According to r²SCAN+rVV10, orthorhombic Sn2SeTe (No. 31) has a direction-averaged hole mass mh (harmonic mean) of 0.191 m_e.
At the r²SCAN+SOC level, CdHgS2 (Pna21) (+0.75% biaxial strain in the (001) plane) shows a direction-averaged hole mass mh (harmonic mean) of 0.307 m_e.
At the optPBE-vdW level, brookite TiO2 (Pbca) shows a direction-averaged hole mass mh (harmonic mean) of 1.519 m_e. Measurements on TiO2 (anatase, I41/amd) find a hole mass of 0.8 m_e.
At the r2SCAN level, orthorhombic Cu2CdSiTe4 (No. 42) shows a direction-averaged hole mass mh (harmonic mean) of 0.195 m_e.
At the vdW-DF-C09 level, RbNbCl6 (C2/m) shows a direction-averaged hole mass mh (harmonic mean) of 1.507 m_e.
At the vdW-DF-cx level, rhombohedral KNaLiAu3P2 (No. 160) (remark: doubtful: the gap is so narrow that the bands may be inverted) shows a direction-averaged hole mass mh (harmonic mean) of 0.154 m_e.
At the PBEsol level, InAsO3 (R3m) shows a direction-averaged hole mass mh (harmonic mean) of 2.127 m_e, a modulus of rigidity (Hill average) of 22.90 GPa, an E_VRH of 62.90 GPa, a single-crystal elastic constant C11 of 156.6 GPa and a single-crystal elastic constant C12 of 104.7 GPa.
At the PBEsol level, hexagonal MgSc2GeO6 (No. 187) shows a direction-averaged hole mass mh (harmonic mean) of 1.230 m_e.
According to rev-vdW-DF2, monoclinic Li2PbBr4 (No. 12) has a direction-averaged hole mass mh (harmonic mean) of 0.805 m_e.
At the PBEsol level, monoclinic Ca2Zn2SeTe3 (No. 8) shows a direction-averaged hole mass mh (harmonic mean) of 0.656 m_e, a modulus of rigidity (Hill average) of 15.62 GPa, an E_VRH of 40.89 GPa, a polycrystalline Poisson's ratio ν (Hill average) of 0.309 and a longitudinal sound velocity vl (polycrystalline) of 3.410 km s⁻¹.
At the LDA level, monoclinic Ba2SO5 (No. 5) shows a direction-averaged hole mass mh (harmonic mean) of 1.757 m_e.
According to PBEsol, tetragonal NaClF (No. 139) has a direction-averaged hole mass mh (harmonic mean) of 1.753 m_e.